Simulation summary

According to r2SCAN meta-GGA, In4AsP3 (I-42m) has a volume of the conventional unit cell (16 atoms) of 422.4 Å³.

At the r2SCAN meta-GGA level, BaIrAs2 (C2/m) shows a unit cell volume of 368.0 Å³ and a number of formula units Z of 4.